DFT results

At the rSCAN level, Cs2LiCoC6N6 (space group #225) shows a hole mass (harmonic mean over directions) of 3.674 m_e.
According to WC, CsRbHfF4Br2 (space group #8) (SL with (m, n) = (1, 1)) (remark: doubtful) has a hole mass (harmonic mean over directions) of 3.965 m_e.